C19H14N2O2 (space group P-1)
functional: r2SCAN+rVV10
N 2p orbital occupancy per atom: 3.3
N 2p-band center vs. VBM (occupied states): -4.38 eV

AuTlSe (space group Imma, no. 74)
functional: r2SCAN+rVV10
Tl 6s orbital occupancy per atom: 1.9
thallium 6s band centre (filled states only, Fermi level at zero): -5.08 eV
Tl 6p orbital occupancy per atom: 1.2
Au 5d orbital occupancy per atom: 9.5
gold 5d band centre (filled states only, Fermi level at zero): -4.20 eV
Se 4p orbital occupancy per atom: 4.5